crystal & symmetry & method & remark & result \\
\hline
BiMn2O5 & Pbam & vdW-DF3-opt2 & in its own antiferromagnetic order & total magnetic moment per formula unit 0.00 μB \\
Cs$_{4}$Cu$_{3}$O$_{4}$ & I$\bar{4}$ & r²SCAN+rVV10 & - & total magnetic moment per formula unit 0.00 μB \\
In3AsSe2S & Pmn21 & HSE06+D3 & - & total spin moment 0.00 μB per formula unit \\
K$_{4}$Tl$_{16}$U$_{5}$O$_{25}$ & Cm & GGA-PBEsol & - & total magnetic moment 0.00 μB/formula unit \\
La$_{2}$Cu$_{2}$O$_{5}$ & P2/c & r²SCAN+U & - & net moment 0.00 μB/formula unit \\
Y$_{2}$Zr$_{2}$N$_{3}$ & R$\bar{3}$m & GGA-PBEsol & the magnetic order is undecided & net moment per formula unit 0.32 μB \\
BaSr$_{2}$Pt$_{3}$H$_{12}$ & C2/c & r²SCAN+rVV10 & - & total magnetic moment per formula unit 0.00 μB \\
Cu$_{15}$O$_{14}$(O$_{2}$) & P$\bar{1}$ & r²SCAN+U+rVV10 & - & magnetic moment 0.00 μB/formula unit \\
Hf$_{3}$MnPd$_{2}$ & P4mm & HSE & another spin order may be lower & net magnetic moment 3.42 μB/formula unit \\
CuFeVSe$_{4}$ & Imma & r²SCAN+rVV10 & - & total spin moment 4.03 μB per formula unit \\
ZrHgCd2 & Cmcm & GGA-PBE & - & magnetic moment 0.00 μB/formula unit \\
Na$_{3}$Cd$_{2}$PdO$_{6}$ & C2/m & r²SCAN & - & total magnetic moment 1.00 μB per formula unit \\
NaAg2HfF8 & P2/m & r²SCAN+rVV10 & - & total magnetic moment 0.00 μB/formula unit \\
La$_{3}$Si$_{2}$ & P4/mbm & HSE & - & total magnetic moment 0.79 μB per formula unit \\
RuIrF$_{6}$ & R$\bar{3}$ & r²SCAN & - & magnetic moment per formula unit 1.00 μB \\
B1 strontium monosulfide & - & HSE & - & magnetic moment 0.00 μB/formula unit \\
Ca$_{3}$Ge$_{3}$V$_{2}$O$_{12}$ garnet & - & r²SCAN & the magnetic order is undecided & total magnetic moment 1.0 μB per formula unit \\
Fe$_{2}$Ga$_{2}$O$_{5}$ & P$\bar{3}$m1 & rVV10 & another spin order may be lower & magnetic moment 8.23 μB per formula unit \\
CrPt & C2/m & r²SCAN & - & net moment per formula unit 0.00 μB \\
CsBrF & I4/mmm & rev-vdW-DF2 & - & net magnetic moment 0.00 μB/formula unit \\
Co3PtN & P-4m2 & mBEEF & not the ground state & total magnetic moment 0.00 μB per formula unit \\
HgUCl$_{5}$ & Imma & r²SCAN+rVV10 & - & net magnetic moment 0.00 μB per formula unit \\
RuFe$_{2}$ZnC & P4/mmm & r²SCAN & other calculations of this phase find no net moment & net moment 4.52 μB/formula unit \\
KMg2Al2SbTe4 & C2 & r²SCAN+rVV10 & - & net moment per formula unit 0.00 μB \\
Mn5AgGe4 & Amm2 & r²SCAN & - & net magnetic moment 0.07 μB/formula unit \\
FeCu$_{5}$ & Amm2 & r²SCAN & - & net magnetic moment 0.00 μB/formula unit \\
K2Na7Ti3AlAs8 & C2 & GGA-PBEsol & - & total magnetic moment per formula unit 0.00 μB \\
TiFe$_{3}$ & Pm$\bar{3}$m & r²SCAN+SOC & doubtful & net moment per formula unit 5.72 μB \\
Cs$_{2}$RbGdF$_{6}$ & P2$_{1}$/c & r²SCAN & - & total magnetic moment per formula unit 7.0 μB \\
Ag$_{16}$Ga$_{8}$Al$_{8}$OSe$_{31}$ & P1 & r²SCAN & - & total spin moment 0.00 μB/formula unit \\
Ba$_{2}$MnHfTe$_{5}$ & Cmc2$_{1}$ & r²SCAN+rVV10 & - & total magnetic moment 0.00 μB/formula unit \\
Ca2AuBi & Fm-3m & GGA-PBE & - & magnetic moment per formula unit 0.00 μB \\